DFT (PBE) predicts that GaAlP$_2$ (space group R3m) has a unit cell volume (hexagonal axes) of 250.6 Å³, a number of formula units Z of 3 and a volume per atom of 20.89 Å³.

DFT (LDA) predicts that GdPt$_2$ (space group Fd$\bar{3}$m) has a unit cell volume of 431.8 Å³ and a number of atoms in the cell of 24.

optB88-vdW gives Sr$_2$IrCd (space group Cm) a volume of the unit cell (Z = 2) of 277.0 Å³.

rev-vdW-DF2 predicts that Hf$_4$AgZnAl$_6$ (space group C2/m) has a conventional cell volume of 413.8 Å³ and a number of atoms in the cell of 24.

revPBE+D3 gives ZrB12 (space group Fm-3m) a volume of the unit cell of 392.6 Å³, a number of atoms in the cell of 52 and a volume per atom of 7.550 Å³.

DFT (PBEsol) predicts that Ti$_2$Mn$_2$Co$_2$SnGe (space group P$\bar{4}$m2) has a volume of the unit cell of 101.2 Å³ and a number of formula units Z of 1.

HISS gives Cd$_4$ZnSeTe$_4$ (space group I$\bar{4}$m2) a unit cell volume of 642.9 Å³, a number of formula units Z of 2 and a volume per atom of 32.15 Å³.

DFT (r2SCAN) gives Zn2TiO4 (space group I4/mmm) a conventional cell volume (Z = 2) of 154.8 Å³ and a volume per atom of 11.06 Å³.

DFT (LDA) gives ordered InP$_{0.25}$As$_{0.25}$Sb$_{0.5}$ (space group R3m) a unit cell volume (hexagonal axes) of 717.7 Å³ and a number of atoms in the cell of 24.

DFT (PBEsol) predicts that Sc$_6$CoTe$_2$ (space group P$\bar{6}$2m) has a volume of the conventional unit cell (9 atoms) of 187.4 Å³.

hybrid DFT (HSE06) gives LaCoP (space group I41md) a cell volume V (12 atoms) of 222.4 Å³ and a volume per atom of 18.54 Å³.

BEEF-vdW predicts that Ta$_2$VMo (space group Fm$\bar{3}$m) has a unit cell volume of 263.9 Å³ and a number of atoms in the cell of 16.

DFT (r2SCAN) gives Mn$_3$Co$_4$Ga (space group Im$\bar{3}$m) a unit cell volume of 183.0 Å³ and a number of formula units Z of 2.

DFT (r2SCAN) predicts that YB6 (space group Pm-3m) has a unit cell volume of 68.39 Å³ and a number of formula units Z of 1.

BEEF-vdW gives Al5N2As3 (space group R3m) a volume of the unit cell (hexagonal axes, 30 atoms) of 538.8 Å³ and a volume per atom of 17.96 Å³.

vdW-DF3-opt2 gives Hf2SnS3Se3 (space group R3) a volume of the conventional unit cell (hexagonal axes) of 653.2 Å³ and a number of atoms in the cell of 27.

DFT (r2SCAN) gives LiTiTa$_3$N$_5$ (space group C2/m) a volume of the conventional unit cell (80 atoms) of 798.4 Å³.

DFT (PBEsol) gives tin triphosphide (space group R$\bar{3}$m) a cell volume V (hexagonal axes) of 483.9 Å³ and a number of atoms in the cell of 24.

DFT (r2SCAN) gives tungsten phosphide (space group Fm$\bar{3}$m) a cell volume of 120.8 Å³ and a number of formula units Z of 4.

PBEsol+D3(BJ) predicts that chalcopyrite silver aluminum selenide (space group I$\bar{4}$2d) has a cell volume of 373.9 Å³ and a number of atoms in the cell of 16.

DFT (r2SCAN) predicts that NbW$_6$Al (space group P4/mmm) has a volume of the unit cell of 128.3 Å³ and a number of atoms in the cell of 8.

B3LYP gives NaScTi$_7$O$_{16}$ (space group Pmm2) a unit cell volume (Z = 1) of 368.0 Å³ and a volume per atom of 14.72 Å³.

optB88-vdW gives PbGe$_8$Si$_3$ (space group P3m1) a unit cell volume (Z = 1) of 295.7 Å³.

PET-OMat-S (machine-learned potential) gives TaPd$_2$Zn (space group P4/mmm) a conventional cell volume of 61.56 Å³ and a number of formula units Z of 1.